Calculated properties

the lanthanum nickel oxide La2Ni3O9 (space group R-3m) was studied in r²SCAN+U, where its formation energy per atom equals -1.75 eV atom⁻¹.